{"compound": "Na5AuO4", "space_group": "C2/m", "method": "r²SCAN", "formation energy [eV per atom]": -1.26}
{"compound": "Tl2HfTe3", "space_group": "P21/m", "system": "(001) surface", "method": "r²SCAN", "surface energy [J/m²]": 0.11}
{"compound": "BaInSc", "space_group": "P4/nmm", "method": "r²SCAN", "elastic constant (C11) [GPa]": 68.2, "elastic constant (C12) [GPa]": 7.4, "elastic constant (C13) [GPa]": 22.4, "elastic constant (C33) [GPa]": 48.6, "elastic constant (C44) [GPa]": 13.8, "elastic constant (C66) [GPa]": 27.1}
{"compound": "Ga2RhY8", "space_group": "C2/m", "method": "r²SCAN", "unscreened plasma energy of free electrons [eV]": 1.79, "least unscreened plasma energy over polarisations [eV]": 1.65, "lowest plasmon [eV]": 12.51, "plasmonic quality −ε1/ε2 at 633 nm": 0.09, "sunlight absorbed by an opaque piece [%]": 45, "daylight through a 10 nm film [%]": 29}